{"compound": "B2AsSb", "space_group": "P-4m2", "method": "PET-OMat-S (machine-learned potential)", "unit-cell volume (4 atoms) [Å³]": 64.61}
{"compound": "HfRh2Pt", "space_group": "P4/mmm", "method": "r2SCAN", "unit cell volume [Å³]": 61.20, "number of atoms in the cell": 4}
{"compound": "C12H8F12I2N2", "space_group": "P-1", "method": "r²SCAN+rVV10", "unit-cell volume [Å³]": 439.9, "number of atoms in the cell": 36}
{"compound": "HfPt2Ag", "space_group": "P4/mmm", "method": "PBEsol", "cell volume V [Å³]": 66.53, "number of atoms in the cell": 4}
{"compound": "lanthanum aluminum germanide", "space_group": "I41md", "method": "PBE", "unit cell volume (12 atoms) [Å³]": 283.7}
{"compound": "V3InO6", "space_group": "R3", "method": "r2SCAN", "volume of the unit cell (hexagonal axes) [Å³]": 322.3, "number of formula units Z": 3}
{"compound": "molybdenum dinitride", "space_group": "P63/mmc", "method": "r2SCAN", "conventional cell volume [Å³]": 56.87, "number of formula units Z": 2, "volume per atom [Å³]": 9.478}
{"compound": "boron nitride", "space_group": "F-43m", "method": "SevenNet-0 (machine-learned potential)", "cell volume (Z = 4) [Å³]": 47.42}
{"compound": "Hf4WN5", "space_group": "I4/mmm", "method": "PBE", "volume of the conventional unit cell [Å³]": 227.7, "number of atoms in the cell": 20, "volume per atom [Å³]": 11.38}
{"compound": "magnesium metavanadate", "space_group": "Fm-3m", "method": "PET-MAD-S 1.6+D3(BJ) (machine-learned potential)", "unit cell volume (Z = 4) [Å³]": 394.9}
{"compound": "β-ruthenium tetraphosphide", "space_group": "P-1", "method": "optB88-vdW", "volume of the unit cell (Z = 3) [Å³]": 239.6}
{"compound": "Li4CaCdSn2", "space_group": "R-3m", "method": "SevenNet-0 (machine-learned potential)", "cell volume (hexagonal axes) [Å³]": 493.1, "number of formula units Z": 3}
{"compound": "Y3Cu2Zn4", "space_group": "C2/m", "method": "PBEsol", "unit-cell volume [Å³]": 336.2, "number of formula units Z": 2, "volume per atom [Å³]": 18.68}
{"compound": "LaNi2Ga", "space_group": "R-3m", "method": "PET-OMat-S (machine-learned potential)", "cell volume (hexagonal axes, 12 atoms) [Å³]": 220.0}
{"compound": "Sn2Cd6TeSSe6", "space_group": "Amm2", "method": "BEEF-vdW", "cell volume V [Å³]": 820.0, "number of formula units Z": 2}
{"compound": "macedonite (lead titanium oxide)", "method": "SevenNet-l3i5 (machine-learned potential)", "remark": "doubtful: it relaxed to a cell whose proportions differ from the given one's by over 8%", "unit cell volume (5 atoms) [Å³]": 70.77}